DFT results

cubic Rb2GeVF6 [Fm-3m]
functional: r²SCAN+U
nearest neighbours (V–F): 2.09 Å
nearest neighbours (Ge–F): 2.22 Å
nearest neighbours (Rb–F): 3.05 Å

tetragonal intermetallic CaScHfPt2 [I-4m2]
functional: r2SCAN
nearest neighbours (Pt–Pt): 2.62 Å
nearest neighbours (Hf–Pt): 2.68 Å
nearest neighbours (Sc–Pt): 2.68 Å
nearest neighbours (Ca–Pt): 3.45 Å

monoclinic NaCr(SO4)2 [C2/m]
functional: r²SCAN+U
nearest neighbours (S–O): 1.44 Å
nearest neighbours (Cr–O): 1.95 Å
nearest neighbours (Na–O): 2.39 Å

rhombohedral europium zirconium phosphide (EuZrP2) [R-3m]
functional: r2SCAN
nearest neighbours (Zr–P): 2.69 Å
nearest neighbours (Eu–P): 2.90 Å

Y8CP3Te4 [R-3m]
functional: r²SCAN+rVV10
nearest neighbours (Y–C): 2.61 Å
nearest neighbours (Y–P): 2.77 Å
nearest neighbours (Y–Te): 3.08 Å

NaAuNpTe3 [Cmcm]
functional: r²SCAN+rVV10
nearest neighbours (Au–Te): 2.73 Å
nearest neighbours (Np–Te): 3.07 Å
nearest neighbours (Na–Te): 3.29 Å

rhombohedral cesium rubidium sodium bromide (Cs4Rb3NaBr8) [R-3m]
functional: r²SCAN+rVV10
nearest neighbours (Na–Br): 3.21 Å
nearest neighbours (Rb–Br): 3.39 Å
nearest neighbours (Cs–Br): 3.55 Å

cubic iron silicide (Fe3Si) [Fm-3m]
functional: r2SCAN
nearest neighbours (Fe–Fe): 2.43 Å
nearest neighbours (Fe–Si): 2.43 Å

monoclinic GdCI [C2/m]
functional: r²SCAN+rVV10
nearest neighbours (C–C): 1.32 Å
nearest neighbours (Gd–C): 2.37 Å
nearest neighbours (Gd–I): 3.12 Å

Yb3Ga8 [Immm]
functional: r2SCAN
nearest neighbours (Ga–Ga): 2.43 Å
nearest neighbours (Yb–Ga): 3.15 Å

tetragonal YNiSiN [P4/nmm]
functional: r2SCAN
nearest neighbours (Si–N): 1.76 Å
nearest neighbours (Ni–Si): 2.24 Å
nearest neighbours (Y–N): 2.29 Å

monoclinic titanium telluride (Ti5Te8) [C2/m]
functional: r²SCAN+rVV10
nearest neighbours (Ti–Te): 2.70 Å

W3NiB3 [Cmcm]
functional: r2SCAN
nearest neighbours (B–B): 1.87 Å
nearest neighbours (Ni–B): 2.08 Å
nearest neighbours (W–B): 2.30 Å

trigonal intermetallic CsKNaBi [P-3m1]
functional: r²SCAN+rVV10
nearest neighbours (Na–Bi): 3.33 Å
nearest neighbours (K–Bi): 3.70 Å
nearest neighbours (Cs–K): 3.88 Å

Mg14NiCoO16 [Pmmm]
functional: r²SCAN+U
nearest neighbours (Mg–O): 2.08 Å
nearest neighbours (Ni–O): 2.09 Å
nearest neighbours (Co–O): 2.10 Å

orthorhombic cesium terbium beryllium selenide (CsTbBeSe3) [Cmcm]
functional: r²SCAN+rVV10
nearest neighbours (Be–Se): 2.23 Å
nearest neighbours (Tb–Se): 2.81 Å
nearest neighbours (Cs–Se): 3.60 Å

monoclinic intermetallic Ca3PdCu [P2_1/m]
functional: r2SCAN
nearest neighbours (Cu–Cu): 2.38 Å
nearest neighbours (Ca–Pd): 2.98 Å
nearest neighbours (Ca–Cu): 3.00 Å

tetragonal intermetallic Ba2Pd4GaSn3 [P-4m2]
functional: r2SCAN
nearest neighbours (Pd–Ga): 2.69 Å
nearest neighbours (Pd–Sn): 2.69 Å
nearest neighbours (Ba–Ga): 3.56 Å

SmGdO2S [P3m1]
functional: r2SCAN
nearest neighbours (Gd–O): 2.31 Å
nearest neighbours (Sm–O): 2.32 Å
nearest neighbours (Gd–S): 2.92 Å

Cs(C2HO4)(C2H2O4)·2H2O [P-1]
functional: r²SCAN+rVV10
nearest neighbours (H–O): 0.97 Å
nearest neighbours (C–O): 1.22 Å
nearest neighbours (Cs–O): 3.00 Å

Ga2Te5 [I4/m]
functional: r²SCAN+rVV10
nearest neighbours (Ga–Te): 2.64 Å
nearest neighbours (Te–Te): 3.03 Å

YbPd3B [Pm-3m]
functional: r2SCAN
nearest neighbours (Pd–B): 2.14 Å
nearest neighbours (Yb–Pd): 3.02 Å

Mo2Fe5SiB2 [P4/mbm]
functional: r2SCAN
nearest neighbours (Fe–B): 2.05 Å
nearest neighbours (Fe–Si): 2.37 Å
nearest neighbours (Mo–B): 2.43 Å

hexagonal intermetallic Mg6AuGa2 [P-62m]
functional: r2SCAN
nearest neighbours (Mg–Au): 2.72 Å
nearest neighbours (Mg–Ga): 2.84 Å